DFT results

Within DFT-r2SCAN, Rh3PtGa2 (P2/m) is found to have a states at the Fermi level per eV per atom of its element (Rh 4d) of 0.84, a states at the Fermi level per eV per atom of its element (Pt 5d) of 1.01, a states at the Fermi level per eV per atom of its element (Ga 4s) of 0.056 and a states at the Fermi level per eV per atom of its element (Ga 4p) of 0.12.
Ag2HgSSnTe3 (Cm) was studied in HSE06+SOC, where its undoped Seebeck coefficient (third, 300 K) equals -553 μV/K, its undoped Seebeck coefficient (third, 600 K) equals -281 μV/K and its undoped Seebeck coefficient (third, 900 K) equals -225 μV/K.
Within DFT-r2SCAN, H8MgSr3 (P6_3mc) is found to have a distance to the next valence band of 0.00 eV.
Within r2SCAN+rVV10 with HSE06 band edges, a hexagonal ZnO(11-20)/orthorhombic AlInN2(100) [wurtzite (11-20)] stack, lattice match 3 is found to have a valence offset (film less substrate) of -0.757 eV and a conduction offset (film less substrate) of -0.751 eV.
Ac2InTl (Fm-3m) was studied in DFT-r2SCAN, where its reflectance (450 nm) equals 67 %, its reflectance (550 nm) equals 65 %, its reflectance (633 nm) equals 68 % and its reflectance (650 nm) equals 68 %.
Within Boltzmann equation in PET-MAD, on a structure that the potential relaxed and DFT didn't, In3AlO6 (R-3) (temperature: 300) is found to have a mean lattice thermal conductivity at 300 K by the Boltzmann equation in a learned potential of 13.04 W/(m K), a lattice thermal conductivity in its best direction at 300 K by the Boltzmann equation in a learned potential of 14.10 W/(m K), a lattice thermal conductivity in its worst direction at 300 K by the Boltzmann equation in a learned potential of 10.93 W/(m K), a ratio of the best direction's lattice thermal conductivity to the worst's at 300 K by the Boltzmann equation in a learned potential of 1.29, a mean lattice thermal conductivity with one isotope of each element at 300 K by the Boltzmann equation in a learned potential of 13.05 W/(m K) and a mean width of the phonons, as a share of their frequency, at 300 K by the Boltzmann equation in a learned potential of 1.59 %.
Within r2SCAN-L, AlO4W (Cmmm) (uniaxial ε_[010] = +1.5%, ε_⊥ = 0) is found to have a density of states within about 0.2 eV of the Fermi level of 0.181 states/eV per atom.
Within DFT-r2SCAN, Sr2YPuO6 (P21/c) is found to have an energy above hull of 0.0 meV/atom, a cohesive energy of 6.17 eV/atom, a density of 6.61 g/cm³ and a formation energy with spin-orbit coupling of -3.409 eV/atom.
Within HSE06+SOC, 413 MAX phase AlN3Ti4 is found to have a undoped Seebeck coefficient (a, 600 K) of -27 μV/K and a undoped Seebeck coefficient (a, 900 K) of -48 μV/K.
Within DFT-r2SCAN, the (10-13) surface of Ca2S3Sc (P-3m1) is found to have a surface energy of 0.8 J/m².
Within r2SCAN+rVV10 with HSE06 band edges, a cubic MgO(100)/tetragonal Cu2ZnGeTe4(001) stack is found to have a valence offset (film less substrate) of -2.50 eV and a conduction offset (film less substrate) of 3.80 eV.
Within DFT-PBEsol, BiAgSeS (P3m1) is found to have an energy of formation of -0.2 eV per atom.
V2IrCu (P4/mmm) was studied in vdW-DF-cx (remark: doubtful: it includes the strain energy of another functional's geometry), where its energy of formation equals -0.1 eV per atom.
C4H9NO2S (P-1) was studied in r2SCANh, where its calculated band gap equals 5.6 eV.
Within DFT-HSE06, Li2BaS2 (I4/mmm) is found to have a calculated band gap of 3.0 eV.
Within r2SCAN+rVV10, CaIn2SnBi2 (Pmc21) is found to have a field gradient Vzz (Ca) of 0.98 ×10²¹ V/m², a field gradient's asymmetry (Ca) of 0.49, a quadrupole coupling size (Ca) of 0.962 MHz, a highest NQR line (Ca) of 0.201 MHz, a field gradient Vzz (Sn) of -11.6 ×10²¹ V/m² and a field gradient's asymmetry (Sn) of 0.20.
YScO2Te (P21/m) was studied in DFT-r2SCAN, where its electron Frohlich coupling equals 1.71, its electron polaron binding equals 76 meV, its electron polaron mass equals 1.0 m_e, its hole Frohlich coupling equals 1.72, its hole polaron binding equals 78 meV and its hole polaron mass equals 0.93 m_e.
Within DFT-r2SCAN, PbB5O7F3 (Cmc21) (at 300 K) is found to have a lattice thermal conductivity in 100 nm grains of 1.2 W/(m K) and an isochoric heat capacity of 2.08 MJ/(m³ K).
Zirconium at the yttrium position in BaCuSe3Y (Cmcm) was studied in DFT-HSE06 (remark: further charges may be stable), where its transition level above valence band (+1/0) equals 1.47 eV and its transition level below conduction band (+1/0) equals 0.30 eV.
Ag2HfO6S (Fm-3m) was studied in mBJ (remark: doubtful), where its hole mass (harmonic mean over directions) equals 2.592 m_e.
Within r2SCAN+rVV10 with HSE06 band edges, a native tin interstitial in berndtite (tin(IV) sulfide) (P-3m1) (at the chemical potential limit most favorable to the defect) (remark: further charges may be stable) is found to have a formation energy with Fermi level in mid gap of 0.27 eV.
Within r2SCAN+U, MgNiO3 (Pnma) is found to have a volume of 9 Å³ per atom.
Within DFT (LDA), the (001) surface of HfVO4 (Pmmm) (10.0 Å film) is found to have a net moment of 0.2 μB per atom.
Within DFT-r2SCAN, Mg7MnO8 (P4/mmm) (+1% [110] uniaxial strain) is found to have a largest spin moment on one atom of 4.502 μB, a median energy of the optical transitions of 11.85 eV, an energy relative to the unstrained cell of 0.832 meV/atom and a uniaxial stress, positive in tension of 3.006 GPa.
Within DFT-r2SCAN, FeHfRuZr (F-43m) is found to have a states at the Fermi level per eV per atom of its element (Hf 5d) of 0.26, a states at the Fermi level per eV per atom of its element (Zr 4d) of 0.30, a states at the Fermi level per eV per atom of its element (Fe 3d) of 0.38 and a states at the Fermi level per eV per atom of its element (Ru 4d) of 0.22.
NiP4O11 (nickel ultraphosphate) (P2_1/c) was studied in r2SCAN+U, where its Curie temperature equals 0.56 K, its mean field temperature equals 1.0 K, its Curie Weiss temperature equals 1.0 K, its magnon bandwidth equals 0.50 meV, its spin wave stiffness equals 0.76 meV Å² and its exchange stiffness equals 0.00 pJ/m.
Within DFT (LDA), NbS6Sn2 (R-3) (remark: doubtful: it includes the strain energy of another functional's geometry) is found to have an energy of formation of -0.8 eV per atom.
In3Pt7 (C2/m) was studied in DFT-r2SCAN, where its elastic constant (C11) equals 273 GPa, its elastic constant (C12) equals 183 GPa, its elastic constant (C13) equals 159 GPa, its elastic constant (C22) equals 264 GPa, its elastic constant (C23) equals 167 GPa and its elastic constant (C33) equals 274 GPa.
Within DFT-r2SCAN, Al4As2NaNi (R-3m) is found to have a net moment of 0.0 μB per atom.
Within DFT-PBEsol, CeIn2 (Cmmm) is found to have a volume of 25 Å³ per atom.
BaCuGa (P2_13) was studied in DFT-r2SCAN, where its interband ε2 (0.5 eV) equals 46, its interband ε2 (0.75 eV) equals 37, its interband ε2 (1 eV) equals 30, its interband ε2 (1.25 eV) equals 26, its interband ε2 (1.5 eV) equals 30 and its interband ε2 (2 eV) equals 19.
Within DFT-r2SCAN, Co3Ga4Mg2 (Fmmm) is found to have a field gradient Vzz (Mg) of 0.36 ×10²¹ V/m², a field gradient's asymmetry (Mg) of 0.75, a quadrupole coupling size (Mg) of 1.72 MHz, a highest NQR line (Mg) of 0.475 MHz, a field gradient Vzz (Ga) of -8.83 ×10²¹ V/m² and a field gradient's asymmetry (Ga) of 0.62.